HfPd₇As₂ (space group No. 139); r²SCAN+rVV10; density: 11.00 g/cm³; energy above competing phases: 16 meV/atom; cohesive energy: 4.97 eV/atom; states at Fermi level: 0.46 per eV per atom
CsFeTe2 (space group I-4m2); r²SCAN+rVV10; density: 5.26 g/cm³; energy above competing phases: 87 meV/atom; cohesive energy: 3.26 eV/atom